Zn$_2$SeTe in I$\bar{4}$2d by Stillinger-Weber (force field) => unit cell volume 409.7 Å³, number of formula units Z 4, volume per atom 25.60 Å³
Al$_4$P$_3$N in Pm$\bar{3}$m by DFT-r2SCAN => unit cell volume (Z = 1) 113.9 Å³, volume per atom 14.24 Å³
Na2AlGaS3Te in P1 by MACE-MPA-0 (machine-learned potential) => unit cell volume 205.0 Å³, number of formula units Z 1, volume per atom 25.62 Å³
Na2GeTeO6 in P-31c by DFT-r2SCAN => unit cell volume (Z = 2) 239.2 Å³
ZnMg$_8$Sr$_3$ in R3m by DFT-r2SCAN => unit cell volume (hexagonal axes) 1046 Å³, number of formula units Z 3, volume per atom 29.06 Å³
Ni$_9$Co$_3$Y$_2$P$_7$ in P$\bar{6}$ by DFT-PBE => unit cell volume 257.2 Å³, number of atoms in the cell 21
Co$_2$La$_4$SiGe$_3$ in Cm by DFT-r2SCAN => unit cell volume (20 atoms) 459.5 Å³
Al$_4$FeTi$_3$ in P4/mmm by DFT-PBEsol => unit cell volume 117.6 Å³, number of atoms in the cell 8, volume per atom 14.70 Å³
TaSbO5 in I4mm by MACE-MPA-0 (machine-learned potential) => unit cell volume (Z = 2) 265.6 Å³, volume per atom 18.97 Å³
Rb2CuInI6 in I4 by r²SCAN+rVV10 => unit cell volume (Z = 2) 760.2 Å³, volume per atom 38.01 Å³
Ti3Pt in Pm-3n by SevenNet-l3i5 (machine-learned potential) => unit cell volume (Z = 2) 128.3 Å³
Cu$_5$Rh in P4/mmm by DFT-PBEsol => unit cell volume 70.64 Å³, number of atoms in the cell 6
ZrRu3B in Pm-3m by DFT (LDA) => unit cell volume 66.48 Å³, number of atoms in the cell 5, volume per atom 13.30 Å³
MoPo$_3$O$_9$ in R$\bar{3}$ by r²SCAN+rVV10 => unit cell volume (hexagonal axes) 1058 Å³, number of formula units Z 6
W$_6$MgO$_{12}$ in R$\bar{3}$ by r²SCANh => unit cell volume (hexagonal axes, 57 atoms) 676.0 Å³, volume per atom 11.86 Å³
NiAu5 in P2/m by DFT-PBEsol => unit cell volume 97.22 Å³, number of formula units Z 1, volume per atom 16.20 Å³
BeK$_2$S$_2$ in Ibam by DFT-r2SCAN => unit cell volume (Z = 4) 470.2 Å³, volume per atom 23.51 Å³
Th2Ga in I4/mcm by DFT-r2SCAN => unit cell volume 333.0 Å³, number of formula units Z 4, volume per atom 27.75 Å³
NbWVS$_6$ in Cm by rev-vdW-DF2 => unit cell volume (18 atoms) 321.8 Å³
Ga$_{11}$Zn$_{12}$Cu$_{28}$ in R3m by DFT-r2SCAN => unit cell volume (hexagonal axes, 153 atoms) 1971 Å³
WZr$_2$Si$_2$ in P4/mbm by DFT-r2SCAN => unit cell volume (10 atoms) 170.3 Å³, volume per atom 17.03 Å³
In$_2$SeS in Cm by SevenNet-l3i5+D3(BJ) (machine-learned potential) => unit cell volume 676.6 Å³, number of formula units Z 6, volume per atom 28.19 Å³
HgBrCl in Pnma by r²SCAN+rVV10 => unit cell volume 343.4 Å³, number of formula units Z 4, volume per atom 28.62 Å³
Ga4Ge3 in I4/mmm by DFT-r2SCAN => unit cell volume (Z = 2) 282.7 Å³